crystal; space group; system; theory; remark; result
FeSi-type OsSi; P213; electrons; HSE06 + SOC; -; "maximum S²σ/τ at 300 K 25 ×10¹⁰ W/(m K² s); maximum S²σ/τ at 600 K 50 ×10¹⁰ W/(m K² s); maximum S²σ/τ at 900 K 66 ×10¹⁰ W/(m K² s)"
rhombohedral NaSr3Be3(BO3)3F4; R3m, #160; valence-band holes; HSE06 + SOC; -; "maximum S²σ/τ at 300 K 9.6 ×10¹⁰ W/(m K² s); maximum S²σ/τ at 600 K 14 ×10¹⁰ W/(m K² s); maximum S²σ/τ at 900 K 14 ×10¹⁰ W/(m K² s)"
tetragonal Al4C2SeS; I-4, #82; free carriers (electrons); r2SCAN + SOC; -; "maximum S²σ/τ at 300 K 3.1 ×10¹⁰ W/(m K² s); maximum S²σ/τ at 600 K 11 ×10¹⁰ W/(m K² s); maximum S²σ/τ at 900 K 23 ×10¹⁰ W/(m K² s)"
hexagonal AuAlS2; P6_3/mmc, #194; free carriers (electrons); r2SCAN + SOC; -; "maximum S²σ/τ at 300 K 7.0 ×10¹⁰ W/(m K² s); maximum S²σ/τ at 600 K 20 ×10¹⁰ W/(m K² s); maximum S²σ/τ at 900 K 36 ×10¹⁰ W/(m K² s)"
rhombohedral Bi2ZnPdO6; R3, #146; valence-band holes; HSE06 + SOC; -; "maximum S²σ/τ at 300 K 14 ×10¹⁰ W/(m K² s); maximum S²σ/τ at 600 K 29 ×10¹⁰ W/(m K² s); maximum S²σ/τ at 900 K 37 ×10¹⁰ W/(m K² s)"
gray As; R-3m; electrons; r2SCAN + SOC; The undoped crystal's own electrons and holes change the coefficient by 10 μV/K or more up to 10²⁰ per cm³ at 300 K, up to 10²¹ at 600 K and up to 10²¹ at 900 K, and the second set's often at heavier doping and lower temperature too. Those values, of which some even have their sign reversed, hang on the overlap, and on giving electrons and holes the same relaxation time. r2SCAN can close a real gap. HSE06 gives these bands no gap; "maximum S²σ/τ at 300 K 5.6 ×10¹⁰ W/(m K² s); maximum S²σ/τ at 600 K 23 ×10¹⁰ W/(m K² s); maximum S²σ/τ at 900 K 46 ×10¹⁰ W/(m K² s)"
rhombohedral Bi3O3S; R-3, #148; valence-band holes; HSE06 + SOC; -; "maximum S²σ/τ at 300 K 2.2 ×10¹⁰ W/(m K² s); maximum S²σ/τ at 600 K 2.0 ×10¹⁰ W/(m K² s); maximum S²σ/τ at 900 K 0.93 ×10¹⁰ W/(m K² s)"
CuPt-ordered GaAlAs2; -; valence-band holes; r2SCAN + SOC; -; "maximum S²σ/τ at 300 K 9.3 ×10¹⁰ W/(m K² s); maximum S²σ/τ at 600 K 33 ×10¹⁰ W/(m K² s); maximum S²σ/τ at 900 K 64 ×10¹⁰ W/(m K² s)"
orthorhombic Sr2ZnZrS5; Cmc2_1, #36; free carriers (electrons); r2SCAN + SOC; -; "maximum S²σ/τ at 300 K 7.9 ×10¹⁰ W/(m K² s); maximum S²σ/τ at 600 K 16 ×10¹⁰ W/(m K² s); maximum S²σ/τ at 900 K 23 ×10¹⁰ W/(m K² s)"
orthorhombic Ba3SiO; Imma, #74; free carriers (electrons); r2SCAN + SOC; The undoped crystal's own electrons and holes change the coefficient by 10 μV/K or more up to 10¹⁸ per cm³ at 300 K, up to 10¹⁹ at 600 K and up to 10²⁰ at 900 K, and the second set's often at heavier doping and lower temperature too. Those values hang on the gap, and on giving electrons and holes the same relaxation time. r2SCAN usually makes a gap too narrow. HSE06 gives these bands a gap of 0.34 eV; "maximum S²σ/τ at 300 K 5.2 ×10¹⁰ W/(m K² s); maximum S²σ/τ at 600 K 16 ×10¹⁰ W/(m K² s); maximum S²σ/τ at 900 K 33 ×10¹⁰ W/(m K² s)"
hexagonal Ca3SiO5; P6_3mc, #186; valence-band holes; HSE06 + SOC; -; "maximum S²σ/τ at 300 K 21 ×10¹⁰ W/(m K² s); maximum S²σ/τ at 600 K 29 ×10¹⁰ W/(m K² s); maximum S²σ/τ at 900 K 34 ×10¹⁰ W/(m K² s)"
orthorhombic SrCaSn2O6; Pmn2_1, #31; free carriers (electrons); r2SCAN + SOC; -; "maximum S²σ/τ at 300 K 2.6 ×10¹⁰ W/(m K² s); maximum S²σ/τ at 600 K 7.3 ×10¹⁰ W/(m K² s); maximum S²σ/τ at 900 K 13 ×10¹⁰ W/(m K² s)"
monoclinic YBiS3; P2_1/m, #11; free carriers (electrons); HSE06 + SOC; -; "maximum S²σ/τ at 300 K 9.8 ×10¹⁰ W/(m K² s); maximum S²σ/τ at 600 K 22 ×10¹⁰ W/(m K² s); maximum S²σ/τ at 900 K 32 ×10¹⁰ W/(m K² s)"
orthorhombic MgTi2O5; Cmc2_1, #36; free carriers (electrons); HSE06 + SOC; -; "maximum S²σ/τ at 300 K 13 ×10¹⁰ W/(m K² s); maximum S²σ/τ at 600 K 26 ×10¹⁰ W/(m K² s); maximum S²σ/τ at 900 K 33 ×10¹⁰ W/(m K² s)"
hexagonal Ba3As2P; P-62m, #189; free carriers (electrons); HSE06 + SOC; -; "maximum S²σ/τ at 300 K 4.5 ×10¹⁰ W/(m K² s); maximum S²σ/τ at 600 K 15 ×10¹⁰ W/(m K² s); maximum S²σ/τ at 900 K 28 ×10¹⁰ W/(m K² s)"
triclinic AsTeSe2; P1, #1; valence-band holes; r2SCAN + SOC; The undoped crystal's own electrons and holes change the coefficient by 10 μV/K or more up to 10¹⁸ per cm³ at 900 K, and the second set's often at heavier doping and lower temperature too. Those values hang on the gap, and on giving electrons and holes the same relaxation time. r2SCAN usually makes a gap too narrow. HSE06 gives these bands a gap of 1.35 eV; "maximum S²σ/τ at 300 K 5.4 ×10¹⁰ W/(m K² s); maximum S²σ/τ at 600 K 13 ×10¹⁰ W/(m K² s); maximum S²σ/τ at 900 K 19 ×10¹⁰ W/(m K² s)"
monoclinic AgSCN; -; free carriers (electrons); r2SCAN + SOC; -; "maximum S²σ/τ at 300 K 7.0 ×10¹⁰ W/(m K² s); maximum S²σ/τ at 600 K 21 ×10¹⁰ W/(m K² s); maximum S²σ/τ at 900 K 36 ×10¹⁰ W/(m K² s)"
tetragonal LiInO2; I4_1/amd, #141; valence-band holes; r2SCAN + SOC; -; "maximum S²σ/τ at 300 K 24 ×10¹⁰ W/(m K² s); maximum S²σ/τ at 600 K 64 ×10¹⁰ W/(m K² s); maximum S²σ/τ at 900 K 97 ×10¹⁰ W/(m K² s)"
LiH3As2O7; C2/m; holes; r2SCAN + SOC; The holes are so heavy that they may hop rather than move in bands, which the calculation assumes; "maximum S²σ/τ at 300 K 4.0 ×10¹⁰ W/(m K² s); maximum S²σ/τ at 600 K 6.0 ×10¹⁰ W/(m K² s); maximum S²σ/τ at 900 K 7.0 ×10¹⁰ W/(m K² s)"
tetragonal Sr4Bi2O; I4/mmm, #139; free carriers (electrons); r2SCAN + SOC; The undoped crystal's own electrons and holes change the coefficient by 10 μV/K or more up to 10¹⁸ per cm³ at 900 K, and the second set's often at heavier doping and lower temperature too. Those values hang on the gap, and on giving electrons and holes the same relaxation time. r2SCAN usually makes a gap too narrow. HSE06 gives these bands a gap of 0.86 eV; "maximum PF/τ at 300 K with a Seebeck coefficient of at least 100 μV/K in magnitude 2.5 ×10¹⁰ W/(m K² s); maximum PF/τ at 600 K with a Seebeck coefficient of at least 100 μV/K in magnitude 7.7 ×10¹⁰ W/(m K² s); maximum PF/τ at 900 K with a Seebeck coefficient of at least 100 μV/K in magnitude 22 ×10¹⁰ W/(m K² s)"
alpha-BeBr2; -; free carriers (electrons); r2SCAN + SOC; -; "maximum PF/τ at 300 K with a Seebeck coefficient of at least 100 μV/K in magnitude 3.5 ×10¹⁰ W/(m K² s); maximum PF/τ at 600 K with a Seebeck coefficient of at least 100 μV/K in magnitude 31 ×10¹⁰ W/(m K² s)"
monoclinic Sr2HfSnO6; P2_1/c, #14; valence-band holes; r2SCAN + SOC; -; maximum S²σ/τ at 300 K 24 ×10¹⁰ W/(m K² s)
cubic BeAlB; F-43m, #216; valence-band holes; r2SCAN + SOC; The undoped crystal's own electrons and holes change the coefficient by 10 μV/K or more up to 10²⁰ per cm³ at 300 K, up to 10²⁰ at 600 K and up to 10²⁰ at 900 K, and the second set's often at heavier doping and lower temperature too. Those values hang on the gap, and on giving electrons and holes the same relaxation time. r2SCAN can close a real gap. HSE06 gives these bands a gap of 0.24 eV; "maximum S²σ/τ at 300 K 16 ×10¹⁰ W/(m K² s); maximum S²σ/τ at 600 K 40 ×10¹⁰ W/(m K² s); maximum S²σ/τ at 900 K 66 ×10¹⁰ W/(m K² s)"
tetragonal MgBeSi2P4; I-4, #82; free carriers (electrons); r2SCAN + SOC; -; "maximum S²σ/τ at 300 K 7.9 ×10¹⁰ W/(m K² s); maximum S²σ/τ at 600 K 25 ×10¹⁰ W/(m K² s); maximum S²σ/τ at 900 K 50 ×10¹⁰ W/(m K² s)"